{"compound": "indium oxyfluoride", "space_group": "Fddd, no. 70", "system": "electrons", "method": "r2SCAN with spin–orbit coupling", "highest power factor over relaxation time (300 K) [×10¹⁰ W/(m K² s)]": 2.1, "highest power factor over relaxation time (600 K) [×10¹⁰ W/(m K² s)]": 5.9, "highest power factor over relaxation time (900 K) [×10¹⁰ W/(m K² s)]": 11}
{"compound": "Sn4TeSe2S", "space_group": "P2/m, no. 10", "system": "electrons", "method": "HSE06 with spin–orbit coupling", "highest power factor over relaxation time (300 K) [×10¹⁰ W/(m K² s)]": 5.9, "highest power factor over relaxation time (600 K) [×10¹⁰ W/(m K² s)]": 24, "highest power factor over relaxation time (900 K) [×10¹⁰ W/(m K² s)]": 53}
{"compound": "GaAuSe2", "space_group": "P42/m, no. 84", "system": "holes", "method": "HSE06 with spin–orbit coupling", "highest power factor over relaxation time (300 K) [×10¹⁰ W/(m K² s)]": 7.3, "highest power factor over relaxation time (600 K) [×10¹⁰ W/(m K² s)]": 18, "highest power factor over relaxation time (900 K) [×10¹⁰ W/(m K² s)]": 25}
{"compound": "disodium cyanamide", "space_group": "C2/m, no. 12", "system": "electrons", "method": "HSE06 with spin–orbit coupling", "highest power factor over relaxation time (300 K) [×10¹⁰ W/(m K² s)]": 3.6, "highest power factor over relaxation time (600 K) [×10¹⁰ W/(m K² s)]": 10, "highest power factor over relaxation time (900 K) [×10¹⁰ W/(m K² s)]": 18}
{"compound": "YMoB4", "space_group": "Pbam", "system": "electrons", "method": "r2SCAN with spin–orbit coupling", "remark": "The undoped crystal's own electrons and holes change the coefficient by 10 μV/K or more up to 10¹⁸ per cm³ at 300 K, up to 10¹⁹ at 600 K and up to 10²⁰ at 900 K, and the second set's often at heavier doping and lower temperature too. Those values hang on the gap, and on giving electrons and holes the same relaxation time. r2SCAN usually makes a gap too narrow. HSE06 gives these bands a gap of 0.54 eV", "highest power factor over relaxation time (300 K) [×10¹⁰ W/(m K² s)]": 28, "highest power factor over relaxation time (600 K) [×10¹⁰ W/(m K² s)]": 62, "highest power factor over relaxation time (900 K) [×10¹⁰ W/(m K² s)]": 81}
{"compound": "Sr5Se4S", "space_group": "I4/mmm", "system": "electrons", "method": "HSE06 with spin–orbit coupling", "highest power factor over relaxation time (300 K) [×10¹⁰ W/(m K² s)]": 10, "highest power factor over relaxation time (600 K) [×10¹⁰ W/(m K² s)]": 27, "highest power factor over relaxation time (900 K) [×10¹⁰ W/(m K² s)]": 50}
{"compound": "VBiBaO5", "space_group": "P-1, no. 2", "system": "holes", "method": "r2SCAN with spin–orbit coupling", "highest power factor over relaxation time (300 K) [×10¹⁰ W/(m K² s)]": 7.4, "highest power factor over relaxation time (600 K) [×10¹⁰ W/(m K² s)]": 14, "highest power factor over relaxation time (900 K) [×10¹⁰ W/(m K² s)]": 15}
{"compound": "zirconium diselenide", "space_group": "R-3m, no. 166", "system": "electrons", "method": "HSE06 with spin–orbit coupling", "highest power factor over relaxation time (300 K) [×10¹⁰ W/(m K² s)]": 14, "highest power factor over relaxation time (600 K) [×10¹⁰ W/(m K² s)]": 39, "highest power factor over relaxation time (900 K) [×10¹⁰ W/(m K² s)]": 71}
{"compound": "MgHf2O5", "space_group": "Cmcm", "system": "electrons", "method": "HSE06 with spin–orbit coupling", "highest power factor over relaxation time (with a coefficient of at least 100 microvolt per K, 300 K) [×10¹⁰ W/(m K² s)]": 3.3}
{"compound": "AgNa2Sb", "space_group": "Cmcm, no. 63", "system": "holes", "method": "r2SCAN with spin–orbit coupling", "remark": "The undoped crystal's own electrons and holes change the coefficient by 10 μV/K or more up to 10¹⁸ per cm³ at 900 K, and the second set's often at heavier doping and lower temperature too. Those values hang on the gap, and on giving electrons and holes the same relaxation time. r2SCAN usually makes a gap too narrow. HSE06 gives these bands a gap of 0.99 eV", "highest power factor over relaxation time (300 K) [×10¹⁰ W/(m K² s)]": 12, "highest power factor over relaxation time (600 K) [×10¹⁰ W/(m K² s)]": 44, "highest power factor over relaxation time (900 K) [×10¹⁰ W/(m K² s)]": 72}
{"compound": "SnCuLa3Se7", "space_group": "P63, no. 173", "system": "electrons", "method": "r2SCAN with spin–orbit coupling", "highest power factor over relaxation time (300 K) [×10¹⁰ W/(m K² s)]": 8.3, "highest power factor over relaxation time (600 K) [×10¹⁰ W/(m K² s)]": 17, "highest power factor over relaxation time (900 K) [×10¹⁰ W/(m K² s)]": 20}
{"compound": "SrBaF4", "space_group": "I41/amd, no. 141", "system": "holes", "method": "HSE06 with spin–orbit coupling", "remark": "The holes are so heavy that they may hop rather than move in bands, which the calculation assumes", "highest power factor over relaxation time (300 K) [×10¹⁰ W/(m K² s)]": 20, "highest power factor over relaxation time (600 K) [×10¹⁰ W/(m K² s)]": 19, "highest power factor over relaxation time (900 K) [×10¹⁰ W/(m K² s)]": 18}
{"compound": "AlInZnSe4", "space_group": "I-4, no. 82", "system": "electrons", "method": "r2SCAN with spin–orbit coupling", "highest power factor over relaxation time (with a coefficient of at least 100 microvolt per K, 300 K) [×10¹⁰ W/(m K² s)]": 1.8, "highest power factor over relaxation time (with a coefficient of at least 100 microvolt per K, 600 K) [×10¹⁰ W/(m K² s)]": 4.9, "highest power factor over relaxation time (with a coefficient of at least 100 microvolt per K, 900 K) [×10¹⁰ W/(m K² s)]": 22}
{"compound": "In2SrN2", "space_group": "P63/mmc, no. 194", "system": "electrons", "method": "HSE06 with spin–orbit coupling", "highest power factor over relaxation time (300 K) [×10¹⁰ W/(m K² s)]": 1.5, "highest power factor over relaxation time (600 K) [×10¹⁰ W/(m K² s)]": 4.1, "highest power factor over relaxation time (900 K) [×10¹⁰ W/(m K² s)]": 7.0}
{"compound": "In4CdP4S", "space_group": "R3m, no. 160", "system": "holes", "method": "HSE06 with spin–orbit coupling", "highest power factor over relaxation time (300 K) [×10¹⁰ W/(m K² s)]": 4.8}
{"compound": "YSiF7", "space_group": "P21, no. 4", "system": "electrons", "method": "HSE06 with spin–orbit coupling", "remark": "The electrons are so heavy that they may hop rather than move in bands, which the calculation assumes", "highest power factor over relaxation time (300 K) [×10¹⁰ W/(m K² s)]": 7.8, "highest power factor over relaxation time (600 K) [×10¹⁰ W/(m K² s)]": 9.4, "highest power factor over relaxation time (900 K) [×10¹⁰ W/(m K² s)]": 8.3}
{"compound": "mercury(II) hydroxide nitrate", "space_group": "P21/c, no. 14", "system": "electrons", "method": "r2SCAN with spin–orbit coupling", "highest power factor over relaxation time (300 K) [×10¹⁰ W/(m K² s)]": 3.5, "highest power factor over relaxation time (600 K) [×10¹⁰ W/(m K² s)]": 9.5, "highest power factor over relaxation time (900 K) [×10¹⁰ W/(m K² s)]": 17}
{"compound": "tellurium dioxide", "space_group": "Fdd2, no. 43", "system": "holes", "method": "HSE06 with spin–orbit coupling", "highest power factor over relaxation time (300 K) [×10¹⁰ W/(m K² s)]": 27, "highest power factor over relaxation time (600 K) [×10¹⁰ W/(m K² s)]": 46, "highest power factor over relaxation time (900 K) [×10¹⁰ W/(m K² s)]": 56}
{"compound": "inverse spinel Mg2SnO4", "space_group": "Imma", "system": "electrons", "method": "HSE06 with spin–orbit coupling", "highest power factor over relaxation time (300 K) [×10¹⁰ W/(m K² s)]": 2.4, "highest power factor over relaxation time (600 K) [×10¹⁰ W/(m K² s)]": 6.6, "highest power factor over relaxation time (900 K) [×10¹⁰ W/(m K² s)]": 12}
{"compound": "CaBi6V4O20", "space_group": "P-1", "system": "holes", "method": "r2SCAN with spin–orbit coupling", "highest power factor over relaxation time (300 K) [×10¹⁰ W/(m K² s)]": 8.8, "highest power factor over relaxation time (600 K) [×10¹⁰ W/(m K² s)]": 9.2, "highest power factor over relaxation time (900 K) [×10¹⁰ W/(m K² s)]": 9.3}
{"compound": "barium cadmium tantalate", "space_group": "P-3m1, no. 164", "system": "holes", "method": "HSE06 with spin–orbit coupling", "highest power factor over relaxation time (300 K) [×10¹⁰ W/(m K² s)]": 49, "highest power factor over relaxation time (600 K) [×10¹⁰ W/(m K² s)]": 76, "highest power factor over relaxation time (900 K) [×10¹⁰ W/(m K² s)]": 79}
{"compound": "Ca2BN2Cl", "space_group": "Pnma", "system": "electrons", "method": "r2SCAN with spin–orbit coupling", "highest power factor over relaxation time (300 K) [×10¹⁰ W/(m K² s)]": 8.1, "highest power factor over relaxation time (900 K) [×10¹⁰ W/(m K² s)]": 26}
{"compound": "zirconium monochloride", "space_group": "R-3m, no. 166", "system": "electrons", "method": "HSE06 with spin–orbit coupling", "highest power factor over relaxation time (300 K) [×10¹⁰ W/(m K² s)]": 11, "highest power factor over relaxation time (600 K) [×10¹⁰ W/(m K² s)]": 26, "highest power factor over relaxation time (900 K) [×10¹⁰ W/(m K² s)]": 33}
{"compound": "rock-salt yttrium arsenide", "system": "electrons", "method": "HSE06 with spin–orbit coupling", "highest power factor over relaxation time (300 K) [×10¹⁰ W/(m K² s)]": 2.7, "highest power factor over relaxation time (600 K) [×10¹⁰ W/(m K² s)]": 10, "highest power factor over relaxation time (900 K) [×10¹⁰ W/(m K² s)]": 22}
{"compound": "Sn2CaSrTe4", "space_group": "P2/m, no. 10", "system": "electrons", "method": "HSE06 with spin–orbit coupling", "highest power factor over relaxation time (with a coefficient of at least 100 microvolt per K, 300 K) [×10¹⁰ W/(m K² s)]": 3.3, "highest power factor over relaxation time (with a coefficient of at least 100 microvolt per K, 600 K) [×10¹⁰ W/(m K² s)]": 27}
{"compound": "MgBeSi2P4", "space_group": "I-4", "system": "holes", "method": "HSE06 with spin–orbit coupling", "highest power factor over relaxation time (300 K) [×10¹⁰ W/(m K² s)]": 23, "highest power factor over relaxation time (600 K) [×10¹⁰ W/(m K² s)]": 66, "highest power factor over relaxation time (900 K) [×10¹⁰ W/(m K² s)]": 100}
{"compound": "Sm3AuO6", "space_group": "P-1", "system": "holes", "method": "HSE06 hybrid DFT", "highest power factor over relaxation time (300 K) [×10¹⁰ W/(m K² s)]": 13, "highest power factor over relaxation time (600 K) [×10¹⁰ W/(m K² s)]": 30, "highest power factor over relaxation time (900 K) [×10¹⁰ W/(m K² s)]": 36}
{"compound": "MgCaBaSb2", "space_group": "Cmc21, no. 36", "system": "electrons", "method": "r2SCAN with spin–orbit coupling", "remark": "The undoped crystal's own electrons and holes change the coefficient by 10 μV/K or more up to 10¹⁸ per cm³ at 600 K and up to 10¹⁹ at 900 K, and the second set's often at heavier doping and lower temperature too. Those values hang on the gap, and on giving electrons and holes the same relaxation time. r2SCAN usually makes a gap too narrow. HSE06 gives these bands a gap of 0.63 eV", "highest power factor over relaxation time (with a coefficient of at least 100 microvolt per K, 600 K) [×10¹⁰ W/(m K² s)]": 9.6, "highest power factor over relaxation time (with a coefficient of at least 100 microvolt per K, 900 K) [×10¹⁰ W/(m K² s)]": 19}
{"compound": "BiBa4SbO", "space_group": "I4mm, no. 107", "system": "electrons", "method": "HSE06 with spin–orbit coupling", "highest power factor over relaxation time (with a coefficient of at least 100 microvolt per K, 600 K) [×10¹⁰ W/(m K² s)]": 6.1, "highest power factor over relaxation time (with a coefficient of at least 100 microvolt per K, 900 K) [×10¹⁰ W/(m K² s)]": 14}
{"compound": "TiHf2O6", "space_group": "P42/mnm, no. 136", "system": "holes", "method": "HSE06 with spin–orbit coupling", "highest power factor over relaxation time (300 K) [×10¹⁰ W/(m K² s)]": 5.9, "highest power factor over relaxation time (600 K) [×10¹⁰ W/(m K² s)]": 15, "highest power factor over relaxation time (900 K) [×10¹⁰ W/(m K² s)]": 27}
{"compound": "CsCu2Br3", "space_group": "Cmcm", "system": "electrons", "method": "r2SCAN with spin–orbit coupling", "highest power factor over relaxation time (300 K) [×10¹⁰ W/(m K² s)]": 2.4, "highest power factor over relaxation time (600 K) [×10¹⁰ W/(m K² s)]": 6.5, "highest power factor over relaxation time (900 K) [×10¹⁰ W/(m K² s)]": 11}
{"compound": "PdSr2F6", "space_group": "Cmce, no. 64", "system": "holes", "method": "HSE06 with spin–orbit coupling", "remark": "The holes are so heavy that they may hop rather than move in bands, which the calculation assumes", "highest power factor over relaxation time (300 K) [×10¹⁰ W/(m K² s)]": 2.2, "highest power factor over relaxation time (600 K) [×10¹⁰ W/(m K² s)]": 1.2, "highest power factor over relaxation time (900 K) [×10¹⁰ W/(m K² s)]": 0.86}